Calculated properties

formula; symmetry; functional; result
In₂AgSbTe₂; I-4m2; GW (G₀W₀@HSE06); "calculated lowest direct bandgap 0.63 eV; quasiparticle renormalization factor Z at the VBM 0.76; quasi-particle pole strength at the conduction band bottom 0.78"
NbNaF₆; R-3; HSE06; "calculated lowest direct bandgap 7.69 eV; calculated band gap with SOC 7.64 eV"
AlLiCs₂Br₆; Fm-3m; HSE06; "calculated lowest direct bandgap 3.60 eV; calculated band gap with SOC 3.48 eV; calculated lowest direct energy gap with spin–orbit effects 3.48 eV"
NpBr₃Cl; Pmma; HSE06; calculated lowest direct bandgap 2.92 eV
AlPO4; I-4; HSE06; calculated lowest direct bandgap 7.37 eV
LuScO3; Pnma; HSE06; "calculated lowest direct bandgap 6.51 eV; calculated band gap with SOC 6.37 eV"
Be₄PoTe₃; I-42m; HSE06+D3; "calculated lowest direct bandgap 2.37 eV; calculated band gap with SOC 1.69 eV; mass density 5.98 g/cm3"
Mn₃SiO₈; C2/m; HSE06; "calculated lowest direct bandgap 2.43 eV; mass density 5.07 g/cm3; ΔE vs. competing phases 54 meV atom⁻¹"
TlIn2TiI6; P1; HSE06; "calculated lowest direct bandgap 1.89 eV; calculated band gap with SOC 1.77 eV"
OsGa₂O₆; P4₂/mnm; HSE06; "calculated lowest direct bandgap 1.44 eV; calculated band gap with SOC 1.19 eV; calculated lowest direct energy gap with spin–orbit effects 1.57 eV"
Li2YbTaF8; I-4; HSE06; calculated lowest direct bandgap 1.54 eV
Ta₃InO₉; P2₁/m; HSE06; "calculated lowest direct bandgap 4.57 eV; calculated band gap with SOC 4.49 eV; calculated lowest direct energy gap with spin–orbit effects 4.56 eV"